Computed values

r²SCAN predicts that the Dy-Zn compound Dy5Zn3 (P4/mmm) has a ΔE_f of -0.3 eV per atom.
r²SCAN gives a (0001) slab of La3FeAl3Ge2 (lanthanum iron aluminum germanide) (P-62m) (top layer Al3Ge2, then La3Fe and, on the other side, top layer La3Fe, then Al3Ge2) a surface energy averaged over both terminations of 1.59 J/m^2 and a tensile surface stress averaged over both faces and all in-plane directions of 1.2 N/m.
r²SCAN gives the Mo-Pt compound MoPt3 (Pmmn) a single-crystal elastic constant C44 of 128 GPa, a single-crystal elastic constant C55 of 80.4 GPa and a single-crystal elastic constant C66 of 60.6 GPa.
PET-OMat-S (machine-learned potential) predicts that La3MgN (lanthanum magnesium nitride) (P4/mmm) (remark: without LO-TO splitting) has a maximum zone-center phonon frequency (no LO-TO splitting) of 336 1/cm.
r2SCAN+U predicts that Ba3FeO5 (barium iron oxide) (Fmmm) has a total magnetic moment per atom of 0.4 μB per atom.
r²SCAN predicts that YMn2AlGe (yttrium manganese aluminum germanide) (I4mm) has a shear modulus μ of 50 GPa and a modulus of elasticity of 125 GPa.
r²SCAN predicts that a (100) slab of monoclinic NiCo2Se4 (top layer half a plane of Ni, then 2 Se) has an azimuthally averaged tensile surface stress of 0.8 N/m.
r2SCAN+rVV10 gives NaInGeAs (R-3m) a bulk modulus B of 43 GPa.
r²SCAN gives Zr3Pd7 (C2/m) a mean imaginary dielectric constant ε₂ due to interband transitions at wavelengths of 800 to 2500 nm of 28.
PBEsol predicts that ZnS (P3m1) (-0.5% biaxial strain in the (10-10) plane) has a calculated band gap E_g of 2.1 eV. In the lab, unstrained ZnS (phase not stated) shows a band gap of 3.54 eV (298 K).
PBEsol gives the Cr-Ni compound CrNi5 (P4/mmm) a density of states within about 0.4 eV of the Fermi energy of 1.434 states/eV per atom, a degree of spin polarisation around E_F of -33.54 % and a maximum atom-resolved spin moment of 0.647 μB.
r2SCAN + spin-orbit coupling predicts that holes in half-Heusler HfIrSb has a peak thermoelectric power factor per relaxation time at 300 K of 7.3 ×10¹⁰ W/(m K² s), a peak thermoelectric power factor per relaxation time at 600 K of 26 ×10¹⁰ W/(m K² s) and a peak thermoelectric power factor per relaxation time at 900 K of 56 ×10¹⁰ W/(m K² s).